Simulation summary

Q: What does DFT (r2SCAN) give for ScRu2Ge in P4/mmm?
A: The occupation n_4p per Ge atom is 2.8 and the E_F-referenced center of mass of the occupied Ge 4p partial DOS is -3.90 eV.

Q: What does r²SCAN+rVV10 give for tetragonal Bi2Pd2La in #129?
A: The occupation n_5d per La atom is 2.0, the E_F-referenced center of mass of the occupied La 5d partial DOS is -2.25 eV, the occupation n_4f per La atom is 0.2, the E_F-referenced center of mass of the occupied La 4f partial DOS is -1.62 eV, the occupation n_4d per Pd atom is 9.4 and the E_F-referenced center of mass of the occupied Pd 4d partial DOS is -3.28 eV.

Q: What does DFT (r2SCAN) give for tetragonal Al2FeS4 in #121?
A: The occupation n_3d per Fe atom is 6.4, the centroid of the occupied Fe 3d PDOS (E_VBM = 0) is -2.93 eV, the occupation n_3p per Al atom is 1.6, the occupation n_3p per S atom is 4.8 and the centroid of the occupied S 3p PDOS (E_VBM = 0) is -3.56 eV.

Task: estimate the DFT (r2SCAN) result for tetragonal PdOsLu2 in #123.
Answer: occupation n_5d per Lu atom 2.2, E_F-referenced center of mass of the occupied Lu 5d partial DOS -2.57 eV, occupation n_4f per Lu atom 14, E_F-referenced center of mass of the occupied Lu 4f partial DOS -4.28 eV, occupation n_5d per Os atom 7.1 and E_F-referenced center of mass of the occupied Os 5d partial DOS -1.99 eV

Task: estimate the DFT (r2SCAN) result for LaNiN3 in C2/m.
Answer: occupation n_5d per La atom 1.5, centroid of the occupied La 5d PDOS (E_VBM = 0) -2.97 eV, occupation n_4f per La atom 0.2, centroid of the occupied La 4f PDOS (E_VBM = 0) -2.35 eV, occupation n_3d per Ni atom 8.5 and centroid of the occupied Ni 3d PDOS (E_VBM = 0) -2.25 eV

Q: What does DFT (r2SCAN) give for Ca4RhAu2 in R-3m?
A: The occupation n_4d per Rh atom is 9.0, the E_F-referenced center of mass of the occupied Rh 4d partial DOS is -1.60 eV, the occupation n_5d per Au atom is 9.8 and the E_F-referenced center of mass of the occupied Au 5d partial DOS is -4.91 eV.

Task: estimate the DFT (r2SCAN) result for orthorhombic Zn5La6Ca in #65.
Answer: occupation n_5d per La atom 2.7, E_F-referenced center of mass of the occupied La 5d partial DOS -1.36 eV, occupation n_4f per La atom 0.1, E_F-referenced center of mass of the occupied La 4f partial DOS -0.83 eV, occupation n_3d per Zn atom 9.9 and E_F-referenced center of mass of the occupied Zn 3d partial DOS -7.06 eV

Task: estimate the r²SCAN+rVV10 result for hexagonal Bi5TiLa3 in #193.
Answer: occupation n_5d per La atom 2.1, occupation n_4f per La atom 0.2, E_F-referenced center of mass of the occupied La 4f partial DOS -1.40 eV, occupation n_3d per Ti atom 2.8, E_F-referenced center of mass of the occupied Ti 3d partial DOS -1.75 eV and occupation n_6s per Bi atom 1.7